Simulation summary

Within r²SCAN+rVV10, La7BiBr12 (R-3m) is found to have an interband contribution to ε$_{2}$ at 0.5 eV of 9.8, an interband contribution to ε$_{2}$ at 0.75 eV of 8.5, an interband contribution to ε$_{2}$ at 1 eV of 10, an interband contribution to ε$_{2}$ at 1.25 eV of 5.3, an interband contribution to ε$_{2}$ at 1.5 eV of 3.2 and an interband contribution to ε$_{2}$ at 2 eV of 2.4.
LaAgGa (C2/m) was studied in r²SCAN, where its EFG V$_{zz}$ (Ga) equals 4.63 ×10²¹ V/m², its (V$_{xx}$ − V$_{yy}$)/V$_{zz}$ at the Ga site equals 0.48, its Ga quadrupolar coupling constant C$_{Q}$ (absolute value) equals 19.2 MHz and its maximum gallium nuclear quadrupole resonance (NQR) frequency equals 9.94 MHz.
Within r²SCAN+rVV10, ReTeSeCl$_{4}$ (I$\bar{4}$) is found to have an E above hull of 0.0 meV atom⁻¹, a crystal binding energy relative to isolated atoms of 3.39 eV atom⁻¹, a crystal density of 4.59 g/cc and a formation energy with SOC of -0.742 eV atom⁻¹.
Within r²SCAN+rVV10, orthorhombic SrGd$_{2}$O$_{4}$ (100) on rhombohedral Al$_{4}$C$_{3}$ (0001) is found to have a work of separation of 1.01 J m-2, a shortest interatomic distance across the interface of 1.85 Å and an interfacial dipole of -1.38 eV.
Within r²SCAN with HSE06 band edges, a Fe$_{\mathrm{C}}$ center in 4H-SiC (2a site, fractional coordinates 0, 0, 0.19, growth limit where the defect forms most readily) is found to have a charge-state +3 formation energy (E$_{F}$ at the VB maximum) of 2.55 eV, a charge-state +2 formation energy (E$_{F}$ at the VB maximum) of 2.84 eV, a charge-state +1 formation energy (E$_{F}$ at the VB maximum) of 3.90 eV, a charge-state 0 formation energy (E$_{F}$ at the VB maximum) of 5.64 eV, a charge-state -1 formation energy (E$_{F}$ at the VB maximum) of 8.70 eV and a charge-state -2 formation energy (E$_{F}$ at the VB maximum) of 11.78 eV.
Within r²SCAN+U, Sr$_{2}$Pb$_{2}$Cu$_{2}$RuO$_{8}$Cl (P4/mmm) is found to have an abs(m$_{spin}$) on Cu (SOC) of 0.62 Bohr magnetons and an abs(m$_{spin}$) on Ru (SOC) of 1.41 Bohr magnetons.
Within r²SCAN, TiNiCuAl (F$\bar{4}$3m) (under biaxial strain of -1% in the (001) plane) is found to have a crystal density of 6.388 g/cc, a mean distance to the closest neighbouring atom of 2.553 Å, a shortest center-to-vertex distance in the Cu coordination polyhedron of 2.553 Å, a longest Cu–X distance (X = first-shell neighbor) of 2.553 Å and a strain perpendicular to the (001) plane of 1.367 %.
Ba$_{3}$CuOs$_{2}$O$_{9}$ (C2/m) was studied in r²SCAN, where its formation enthalpy equals -2.0 eV atom⁻¹.